Task: estimate the r²SCAN result for B2 ZrPd (Pm-3m).
Answer: calculated energy gap 0.00 eV